{"formula": "m-Ni4B3", "xc": "DFT-r2SCAN", "unit cell volume (28 atoms) [Å³]": 233.5}
{"formula": "tetragonal BaMgGa3", "sg": "I-4m2, No. 119", "xc": "PET-MAD-S 1.6 (machine-learned potential)", "unit cell volume [Å³]": 235.8, "number of atoms in the cell": 10}
{"formula": "triclinic Al23VTe14S22", "sg": "P1, No. 1", "xc": "r²SCAN+rVV10", "unit cell volume [Å³]": 1555, "number of formula units Z": 1}
{"formula": "monoclinic PbGe3O8", "sg": "P2, No. 3", "xc": "MACE-MPA-0 (machine-learned potential)", "unit cell volume (Z = 1) [Å³]": 128.0, "volume per atom [Å³]": 10.67}
{"formula": "orthorhombic CdPtSn2O6", "sg": "Cmmm, No. 65", "xc": "DFT-r2SCAN", "unit cell volume [Å³]": 251.8, "number of formula units Z": 2}
{"formula": "monoclinic Bi4S5Te", "sg": "C2/m, No. 12", "xc": "r²SCAN+SOC", "unit cell volume [Å³]": 642.7, "number of formula units Z": 2}
{"formula": "L10 MnAl", "xc": "DFT-PBE", "unit cell volume (Z = 1) [Å³]": 26.42}
{"formula": "SnBiSbTe4", "sg": "R3m", "xc": "optB88-vdW", "unit cell volume (hexagonal axes) [Å³]": 716.5, "number of atoms in the cell": 21}
{"formula": "monoclinic TaNbSb2O10", "sg": "Pm, No. 6", "xc": "DFT-PBEsol", "unit cell volume [Å³]": 192.6, "number of formula units Z": 1, "volume per atom [Å³]": 13.76}
{"formula": "tetragonal K2CaH4", "sg": "I4/mmm, No. 139", "xc": "LAK", "unit cell volume [Å³]": 272.9, "number of formula units Z": 2}
{"formula": "tetragonal Sc3Cu2In", "sg": "P4/mmm, No. 123", "xc": "r²SCAN+SOC", "unit cell volume [Å³]": 112.5, "number of atoms in the cell": 6}
{"formula": "rhombohedral Hf2C", "sg": "R-3m, No. 166", "xc": "AM05", "unit cell volume (hexagonal axes) [Å³]": 143.4, "number of atoms in the cell": 9, "volume per atom [Å³]": 15.93}
{"formula": "BeNiHfS4", "sg": "P3m1", "xc": "r²SCAN+rVV10", "unit cell volume [Å³]": 127.0, "number of formula units Z": 1}
{"formula": "SnGeO4", "sg": "Cmmm", "xc": "SevenNet-l3i5 (machine-learned potential)", "unit cell volume [Å³]": 133.8, "number of formula units Z": 2, "volume per atom [Å³]": 11.15}
{"formula": "triclinic Li5Ti2V5O12", "sg": "P1, No. 1", "xc": "r²SCAN+U", "unit cell volume (Z = 1) [Å³]": 218.2, "volume per atom [Å³]": 9.090}
{"formula": "cubic TiNi2Sb", "sg": "Fm-3m, No. 225", "xc": "SevenNet-0 (machine-learned potential)", "unit cell volume (16 atoms) [Å³]": 228.9, "volume per atom [Å³]": 14.31}
{"formula": "tetragonal Cd5S4Se", "sg": "I4/m, No. 87", "xc": "DFT-PBEsol", "unit cell volume [Å³]": 406.3, "number of atoms in the cell": 20}
{"formula": "KSbO3-type La3Ir3O11", "xc": "DFT-r2SCAN", "unit cell volume [Å³]": 857.5, "number of formula units Z": 4}
{"formula": "tetragonal CaPd2Zn2", "sg": "I4/mmm, No. 139", "xc": "DFT-r2SCAN", "unit cell volume [Å³]": 370.2, "number of formula units Z": 4, "volume per atom [Å³]": 18.51}
{"formula": "monoclinic CaMnF5", "sg": "C2/c, No. 15", "xc": "DFT-PBE", "unit cell volume [Å³]": 421.1, "number of formula units Z": 4}
{"formula": "monoclinic CsRbHfO3", "sg": "C2/c, No. 15", "xc": "DFT-r2SCAN", "unit cell volume (24 atoms) [Å³]": 509.5, "volume per atom [Å³]": 21.23}
{"formula": "Lu4C3", "sg": "I-43d", "xc": "DFT-HSE06", "unit cell volume [Å³]": 446.9, "number of atoms in the cell": 28, "volume per atom [Å³]": 15.96}
{"formula": "ScGaTe2H2", "sg": "Pmm2", "xc": "DFT-PBEsol", "unit cell volume [Å³]": 104.8, "number of formula units Z": 1, "volume per atom [Å³]": 17.47}
{"formula": "orthorhombic SrMnWO6", "sg": "Pmmm, No. 47", "xc": "r²SCAN+U", "unit cell volume [Å³]": 114.8, "number of formula units Z": 1}